Computed values

## CsPuIrO<sub>6</sub> (C2/m)
r2SCAN meta-GGA results
conventional cell volume: 589.0 Å³
number of atoms in the cell: 36

## Pd6CuZn2 (Fmmm)
PET-OMAD-S (machine-learned potential) results
unit cell volume: 497.0 Å³
number of atoms in the cell: 36

## NbZrCGe (P-6m2)
TM results
unit cell volume: 121.0 Å³
number of formula units Z: 2
volume per atom: 15.13 Å³

## Ca<sub>2</sub>BN<sub>2</sub>Br (R-3m)
HSE06 hybrid DFT results
unit cell volume (hexagonal axes): 336.1 Å³
number of formula units Z: 3

## TiNb<sub>5</sub>C<sub>3</sub> (R3)
HSE06 hybrid DFT results
cell volume (hexagonal axes, 27 atoms): 370.5 Å³
volume per atom: 13.72 Å³

## ZnSnBi<sub>2</sub> (I-42d)
r2SCAN+rVV10 results
cell volume (Z = 4): 545.1 Å³

## B1 ZnTe
DFT-LDA results
unit cell volume (8 atoms): 176.7 Å³
volume per atom: 22.09 Å³

## FeCo (Pm-3m)
PET-OMat-S (machine-learned potential) results
volume of the unit cell (2 atoms): 22.96 Å³

## Ti5CuAl4 (P4/mmm)
DFT (PBEsol) results
unit cell volume: 153.5 Å³
number of formula units Z: 1

## PbSn<sub>3</sub>SeS<sub>3</sub> (Amm2)
PET-OMat-S (machine-learned potential) results
cell volume: 424.6 Å³
number of formula units Z: 2
volume per atom: 26.54 Å³

## MgBeTe<sub>2</sub> (I-42d)
r2SCAN meta-GGA results
conventional cell volume: 443.8 Å³
number of formula units Z: 4
volume per atom: 27.74 Å³

## SnBi (I-4m2)
PET-OMAD-S (machine-learned potential) results
unit cell volume: 119.3 Å³
number of formula units Z: 2

## CsRbBr<sub>2</sub>I<sub>4</sub> (R-3m)
DFT (PBEsol) results
volume of the conventional unit cell (hexagonal axes, 24 atoms): 1008 Å³

## ZrTa<sub>2</sub> (I4/mmm)
PET-OMat-S (machine-learned potential) results
unit cell volume: 119.6 Å³
number of atoms in the cell: 6
volume per atom: 19.93 Å³

## Sc<sub>2</sub>HfRu<sub>3</sub>Si<sub>3</sub> (Amm2)
mBEEF results
volume of the unit cell (18 atoms): 274.4 Å³

## TaNb3Co4Si4 (P-43m)
SevenNet-0 (machine-learned potential) results
cell volume V: 179.7 Å³
number of formula units Z: 1